DFT results

1. C2 Cr2 Nb1 [R-3m, No. 166]: MACE-MPA-0 (machine-learned potential) conventional cell volume (hexagonal axes) 157.3 Å³, number of formula units Z 3
2. Al1 Ga2 La4 [R-3m, No. 166]: SevenNet-l3i5 (machine-learned potential) conventional cell volume (hexagonal axes) 641.3 Å³, number of atoms in the cell 21
3. Al3 As1 Ga3 N5 [P3m1, No. 156]: SevenNet-0 (machine-learned potential) conventional cell volume 157.6 Å³, number of atoms in the cell 12
4. KY2CuSe4 [Cmcm]: r2SCAN+rVV10 conventional cell volume (32 atoms) 806.1 Å³
5. As1 Cl1 Hg3 S4 [P63mc, No. 186]: revPBE (remark: it relaxed far from the starting structure) conventional cell volume (18 atoms) 679.9 Å³
6. Al1 La1 O3 [P3m1, No. 156]: DFT (r2SCAN) conventional cell volume 189.7 Å³, number of formula units Z 3
7. Ba1 I4 Li2 [P4/nbm, No. 125]: r2SCAN+rVV10 conventional cell volume 513.0 Å³, number of formula units Z 2
8. NiFeO(AsO4) [P4122]: r2SCAN+U conventional cell volume 378.6 Å³, number of formula units Z 4